HSE06 run on weberite-type Na₂ZnAlF₇ finished: calculated min. direct gap = 7.37 eV, calculated Eg^SOC = 7.37 eV
r2SCAN run on LaGdO₂ (R3̄m, #166) finished: modulus of rigidity (G) = 80 GPa, elastic modulus (E) = 196 GPa
r2SCAN run on Zr2O(AsO4)2 (C2/m), (100) surface, ending in ZrO3 over O finished: filled surface-state position with respect to the VB maximum = 0.37 eV, directionally averaged tensile surface stress = 1.0 N/m
r2SCAN+rVV10 run on InGaN₂ (I4̄2d, #122) finished: D_calc = 6.67 g/cm3, energy relative to competing phases = 31 meV per atom, crystal binding energy relative to isolated atoms = 4.22 eV atom⁻¹
r2SCAN+rVV10 shifted to the HSE06 gap run on InTaCl₆ (R3̄m, #166) finished: lowest photon energy with direct absorption coefficient α_dir ≥ 1 μm⁻¹ = 3.12 eV, calculated excess of the optical onset over the energy gap = 0.02 eV, lowest photon energy with direct absorption coefficient α_dir ≥ 10 μm⁻¹ = 3.33 eV, coefficient of direct absorption for 589 nm light = 0.00 per μm, ideal solar cell efficiency for a 0.5 μm thick absorber with direct absorption only = 3.3 %
MACE-MPA-0 (machine-learned potential) run on Ge3O4 (Pbam), (010) surface, 8.4 Å film finished: specific surface energy = 0.26 J m-2
r2SCAN run on SrLaMgTaO₆ (Pc, #7) (remark: signs depend on the cell's orientation) finished: second harmonic generation (SHG) coefficient d32 = 2.60 pm/V, second harmonic generation (SHG) coefficient d31 = -2.17 pm/V, second harmonic generation (SHG) coefficient d11 = 1.53 pm/V, second harmonic generation (SHG) coefficient d13 = -1.05 pm/V, second harmonic generation (SHG) coefficient d12 = -0.81 pm/V, second harmonic generation (SHG) coefficient d33 = 0.20 pm/V
r2SCAN run on CrMn₂B₆ (Immm, #71) finished: average QTAIM atomic volume of Cr = 8.2 Å3, average QTAIM atomic volume of Mn = 8.0 Å3, average QTAIM atomic volume of B = 7.0 Å3
r2SCAN with HSE06 band edges run on CaGe2O5 (Pbam), Ge on Ca's site finished: free-to-bound emission linewidth at 300 K (hole capture in charge state 0) = 0.67 eV
revTPSS run on In₆Ag₂Ga (P3̄m1, #164) (remark: doubtful: it includes the strain energy of another functional's geometry) finished: formation energy = 0.07 eV atom⁻¹
r2SCAN run on lanthanum oxytelluride (La₂O₂Te) (P6₃/mmc, #194) finished: average on-site harmonic force constant for lanthanum = 164 N/m, average on-site harmonic force constant for oxygen = 104 N/m, average on-site harmonic force constant for tellurium = 89 N/m
r2SCAN with HSE06 band edges run on gallium orthovanadate (GaVO₄) (Cmcm, #63), silicon on the vanadium site (Si_V) finished: emission linewidth at 300 K for electron capture by the 0 charge state = 0.68 eV
r2SCAN run on Ce₃PtIn₁₁ (P4/mmm, #123) finished: maximum spin moment within an atomic sphere = 0.99 μB
HISS+SOC run on LaPdSi₂ (Cmcm, #63), +0.75% biaxial strain in the (001) plane finished: calculated energy band gap = 0.00 eV
r2SCAN + SOC run on AgZnAsO4 (I-4), electrons finished: absolute Seebeck coefficient S(T = 900 K) at doping level N = 1e+18 cm⁻³ = -505 μV K⁻¹, absolute Seebeck coefficient S(T = 900 K) at doping level N = 1e+19 cm⁻³ = -310 μV K⁻¹, absolute Seebeck coefficient S(T = 900 K) at doping level N = 1e+20 cm⁻³ = -134 μV K⁻¹
r2SCAN+rVV10 run on monoclinic Y₂GeO₅(101̄) covered by cubic BaSe(100) finished: work of separation W_sep = 1.08 J m-2, closest atomic contact across the interface = 2.55 Å, interface dipole potential step ΔV = -1.05 eV
r2SCAN run on tricopper silicide (Cu₃Si) (Cmmm, #65) finished: TCR at 300 K = 0.37 % per K, resistivity ρ at T = 77 K = 0.95 micro-ohm cm, 8 nm wire resistivity at 300 K along the best of three axes = 13 micro-ohm cm, current-weighted carrier mean free path ℓ (300 K) = 13 nm, Drude scattering time τ at 300 K = 12 fs, Wiedemann–Franz estimate of κe at T = 300 K = 110 W/m-K
r2SCAN with HSE06 band edges run on ZnSnAsP (I2₁2₁2₁, #24), gadolinium on the zinc site (Gd_Zn), in the growth that favours it most finished: formation energy E_f of the defect with charge 0 for a Fermi level at the top of the valence band = 2.45 eV
r2SCAN run on Ti₂Co₃Si₂ (R3m, #160) finished: plasma frequency ωp = 1.61 eV, RMS Fermi velocity = 1.54 ×10⁵ m/s, resistivity–mean free path product (ρλ) = 31.0 ×10⁻¹⁶ Ω m², lowest Drude plasma frequency = 1.60 eV, plasma frequency along the direction where it is highest = 1.64 eV, product of resistivity and electron mean free path along the most favourable axis = 30.7 ×10⁻¹⁶ Ω m²
r2SCAN run on Ag8Cd (I4/mmm) finished: D_calc = 10.23 g/cm3, mean nearest-neighbour distance = 2.899 Å, length of lattice vector a = 8.755 Å, lattice constant c = 4.132 Å, ⟨dNN⟩ (Cd site, 12-fold coordination) = 2.932 Å
r2SCAN run on (101̄2)-oriented Zr₃O surface (P6₂22, #180) finished: specific surface energy = 1.85 J m-2
r2SCAN run on Yb(CO3)(OH) (P212121) finished: formation energy = -2.15 eV atom⁻¹
r2SCAN shifted to the HSE06 gap run on RaZr(PO₄)₂ (C2/m, #12) finished: static index of refraction (electronic only) = 1.67, high-frequency relative permittivity = 2.80, real refractive index (589 nm) = 1.69, birefringence in the long-wavelength limit = 0.038, optical anisotropy Δn (589 nm) = 0.041, Abbe coefficient = 54
r2SCAN+rVV10 run on indium(II) telluride (InTe) (R3m, #160), at 600 K finished: heat-carrier mean free path (median) = 40 nm, median velocity of the phonons responsible for heat conduction = 1.4 km/s, median τ of heat-carrying phonons = 26 ps